Calculated properties

According to r2SCAN with spin-orbit coupling, Ag$_{3}$TeI [Pc, no. 7] has a Rashba coefficient of the valence edge in r2SCAN of 1.29 eV Å and a valley splitting of the valence edge in r2SCAN of 0.000 meV.